Computed values

Au2ZnSnS4 (I-42m, No. 121) by WC → unit cell volume (16 atoms) 361.8 Å³
LaNi12B6 (Cmc2_1, No. 36) by MS2 → unit cell volume 765.3 Å³, number of formula units Z 4
ScLiO2 (R-3m, No. 166) by DFT (LDA) → unit cell volume (hexagonal axes, Z = 3) 144.4 Å³, volume per atom 12.04 Å³
C16H13NO4 (P-1) by r²SCAN+rVV10 → unit cell volume (Z = 2) 620.8 Å³
hexagonal ScRuSi by PET-MAD-S 1.6 (machine-learned potential) → unit cell volume 138.0 Å³, number of atoms in the cell 9, volume per atom 15.34 Å³
CsVAs2 (Fd-3m, No. 227) by DFT (LDA) → unit cell volume (Z = 8) 1109 Å³
Zn3VN3 (P6_3/mmc, No. 194) by DFT (PBEsol) → unit cell volume 164.7 Å³, number of atoms in the cell 14
KTlCr2O8 (P-3, No. 147) by DFT (r2SCAN) → unit cell volume (Z = 1) 187.1 Å³
Al4O5 (Cmcm) by MACE-MPA-0 (machine-learned potential) → unit cell volume (36 atoms) 355.2 Å³, volume per atom 9.867 Å³
InOF (Fddd) by DFT (r2SCAN) → unit cell volume 635.0 Å³, number of atoms in the cell 48
elpasolite-type NaK2GaF6 (Fm-3m, No. 225) by DFT (LDA) → unit cell volume 521.0 Å³, number of formula units Z 4
ScZrMnSi2 (C2/m, No. 12) by DFT (r2SCAN) → unit cell volume 337.2 Å³, number of formula units Z 4
LaRhPtGa2 (P4/nmm) by DFT (r2SCAN) → unit cell volume 191.9 Å³, number of formula units Z 2
Nb6NiGa (Pm-3) by DFT (PBEsol) → unit cell volume 130.5 Å³, number of atoms in the cell 8
SnZrICl5 (P1, No. 1) by DFT (r2SCAN) (remark: doubtful: this method may have relaxed the cell to another structure than the given one) → unit cell volume (8 atoms) 252.0 Å³
Cu2AlGaO4 (P-3m1) by DFT (PBEsol) → unit cell volume (8 atoms) 83.03 Å³
Cd3AsI3 (Cm, No. 8) by r²SCAN+rVV10 → unit cell volume 512.7 Å³, number of formula units Z 2
HfZrNi2Sn2 (R3m, No. 160) by MACE-MPA-0 (machine-learned potential) → unit cell volume (hexagonal axes) 344.6 Å³, number of formula units Z 3
SrMgZnSi2 (I-4m2, No. 119) by DFT (r2SCAN) → unit cell volume (Z = 2) 206.6 Å³
Nb3TiC2Ge2 (P3m1, No. 156) by DFT (PBEsol) → unit cell volume 110.3 Å³, number of atoms in the cell 8
CsRbCdSiSe4 (I222, No. 23) by r²SCAN+rVV10 → unit cell volume 480.5 Å³, number of formula units Z 2
IrPdGeSi (Pmn21) by BEEF-vdW → unit cell volume (Z = 2) 124.9 Å³
Zr3InN (Pm-3m, No. 221) by AM05 → unit cell volume 89.95 Å³, number of atoms in the cell 5
SrSn3Se4 (R3m) by HSEsol → unit cell volume (hexagonal axes) 676.6 Å³, number of formula units Z 3
ScPt6Cd (P4/mmm, No. 123) by SevenNet-l3i5 (machine-learned potential) → unit cell volume 131.3 Å³, number of formula units Z 1
Y3AlN (Cmcm, No. 63) by DFT (r2SCAN) → unit cell volume (Z = 4) 442.2 Å³
PbSi4C3Ge2 (P3m1, No. 156) by DFT (PBE) → unit cell volume (10 atoms) 154.5 Å³
NdAg3Te3 (R-3, No. 148) by r²SCAN+rVV10 → unit cell volume (hexagonal axes, 42 atoms) 1170 Å³
Ag11V4O16 (P1, No. 1) by r²SCAN+U → unit cell volume (Z = 1) 455.4 Å³
niobium dicarbide (NbC2) (P6/mmm, No. 191) by DFT (PBEsol) → unit cell volume 26.08 Å³, number of atoms in the cell 3, volume per atom 8.694 Å³
carbon dioxide (CO2) (Pnma, No. 62) by rVV10 (remark: doubtful: two programs disagree under rVV10) → unit cell volume (12 atoms) 168.5 Å³
K2EuCdBiSb (I2_12_12_1, No. 24) by DFT (r2SCAN) → unit cell volume 887.2 Å³, number of atoms in the cell 24, volume per atom 36.97 Å³